{"formula": "Al3CO2", "sg": "P1", "xc": "r2SCAN+rVV10", "conventional cell volume [Å³]": 740.9, "number of atoms in the cell": 72}
{"formula": "rock-salt SrO", "xc": "r²SCAN", "conventional cell volume (Z = 4) [Å³]": 137.4, "volume per atom [Å³]": 17.17}
{"formula": "Ba₅RhAu₂", "sg": "No. 55", "xc": "r²SCAN", "conventional cell volume [Å³]": 596.4, "number of formula units Z": 2}
{"formula": "KV₂S₃", "sg": "No. 63", "xc": "r²SCAN", "conventional cell volume (24 atoms) [Å³]": 512.9}
{"formula": "La₂MgWO₆", "sg": "No. 2", "xc": "r2SCAN+U", "conventional cell volume (10 atoms) [Å³]": 127.0}
{"formula": "Ti₃MoPb₂", "sg": "No. 65", "xc": "SevenNet-l3i5 (machine-learned potential)", "conventional cell volume (12 atoms) [Å³]": 225.4}
{"formula": "AgAuAl", "sg": "No. 63", "xc": "EAM (force field)", "remark": "doubtful: it relaxed to a cell whose proportions differ from the given one's by over 8%", "conventional cell volume (12 atoms) [Å³]": 208.0}
{"formula": "LaScS₂", "sg": "No. 123", "xc": "r2SCAN-L", "conventional cell volume (4 atoms) [Å³]": 88.39}
{"formula": "Ge4SF6", "sg": "R3", "xc": "rev-vdW-DF2", "conventional cell volume (hexagonal axes) [Å³]": 571.3, "number of atoms in the cell": 33, "volume per atom [Å³]": 17.31}
{"formula": "V₃Ge", "sg": "No. 123", "xc": "r²SCAN", "conventional cell volume (Z = 1) [Å³]": 53.27}
{"formula": "ZnCoSi₂O₆", "sg": "No. 15", "xc": "r2SCAN+U", "conventional cell volume [Å³]": 441.2, "number of atoms in the cell": 40, "volume per atom [Å³]": 11.03}
{"formula": "Pb4CdSeTe4", "sg": "R3m", "xc": "revTPSS", "conventional cell volume (hexagonal axes, 30 atoms) [Å³]": 949.4}
{"formula": "MoRh4", "sg": "I4/m", "xc": "GGA-PBEsol", "conventional cell volume [Å³]": 138.0, "number of atoms in the cell": 10}
{"formula": "BaTeH₆", "sg": "No. 5", "xc": "PET-MAD-S 1.6 (machine-learned potential)", "conventional cell volume (16 atoms) [Å³]": 224.1}
{"formula": "Pd₂In", "sg": "No. 12", "xc": "BEEF-vdW", "conventional cell volume [Å³]": 209.4, "number of formula units Z": 4}
{"formula": "Ag₄TaVP₂O₁₂", "sg": "No. 8", "xc": "GGA-PBEsol", "conventional cell volume (40 atoms) [Å³]": 510.6, "volume per atom [Å³]": 12.76}
{"formula": "PdF2", "sg": "Pa-3", "xc": "HSE", "conventional cell volume [Å³]": 153.6, "number of atoms in the cell": 12}
{"formula": "SrMg2Au2Si2", "sg": "R-3m", "xc": "r²SCAN", "conventional cell volume (hexagonal axes, Z = 3) [Å³]": 433.8, "volume per atom [Å³]": 20.66}
{"formula": "AlS", "sg": "No. 166", "xc": "vdW-DF2", "conventional cell volume (hexagonal axes, Z = 6) [Å³]": 286.4, "volume per atom [Å³]": 23.87}
{"formula": "RbNbNCl", "sg": "No. 187", "xc": "MACE-MPA-0 (machine-learned potential)", "conventional cell volume [Å³]": 144.3, "number of formula units Z": 2, "volume per atom [Å³]": 18.03}
{"formula": "α-BiNbO₄", "xc": "r2SCANh", "conventional cell volume (24 atoms) [Å³]": 333.4}
{"formula": "Ag₂CdCl₄", "sg": "No. 74", "xc": "r2SCAN+rVV10", "conventional cell volume (28 atoms) [Å³]": 681.5}
{"formula": "AgLaTe₂", "sg": "No. 166", "xc": "r2SCAN+D4", "conventional cell volume (hexagonal axes, 12 atoms) [Å³]": 375.4}
{"formula": "NiAs-type NiTe", "sg": "P63/mmc", "xc": "DFT-LDA", "conventional cell volume (4 atoms) [Å³]": 70.15}